Calculated properties

We ran r2SCAN + SOC on negative charge carriers (e⁻) in In3AlSb4 (space group I-42m, No. 121) (remark: The undoped crystal's own electrons and holes change the coefficient by 10 μV/K or more up to 10¹⁸ per cm³ at 900 K, and the second set's often at heavier doping and lower temperature too. Those values hang on the gap, and on giving electrons and holes the same relaxation time. r2SCAN usually makes a gap too narrow. HSE06 gives these bands a gap of 0.64 eV) and found that its highest power factor over relaxation time (300 K) is 8.5 ×10¹⁰ W/(m K² s), its highest power factor over relaxation time (600 K) is 30 ×10¹⁰ W/(m K² s) and its highest power factor over relaxation time (900 K) is 57 ×10¹⁰ W/(m K² s).
When electrons in AgAlSiS4 (space group I-4) is calculated with r2SCAN + SOC, the highest power factor over relaxation time (with a coefficient of at least 100 microvolt per K, 300 K) is 14 ×10¹⁰ W/(m K² s).
We ran r2SCAN + SOC on holes in La2S3 (space group Pnma, No. 62) (remark: The undoped crystal's own electrons and holes change the coefficient by 10 μV/K or more up to 10¹⁸ per cm³ at 900 K, and the second set's often at heavier doping and lower temperature too. Those values hang on the gap, and on giving electrons and holes the same relaxation time. r2SCAN usually makes a gap too narrow. HSE06 gives these bands a gap of 1.68 eV) and found that its highest power factor over relaxation time (300 K) is 16 ×10¹⁰ W/(m K² s), its highest power factor over relaxation time (600 K) is 28 ×10¹⁰ W/(m K² s) and its highest power factor over relaxation time (900 K) is 33 ×10¹⁰ W/(m K² s).
When holes in La2Zr2O5Se2 (space group I4/mmm, No. 139) is calculated with r2SCAN + SOC, the highest power factor over relaxation time (300 K) is 4.2 ×10¹⁰ W/(m K² s), the highest power factor over relaxation time (600 K) is 8.0 ×10¹⁰ W/(m K² s) and the highest power factor over relaxation time (900 K) is 16 ×10¹⁰ W/(m K² s).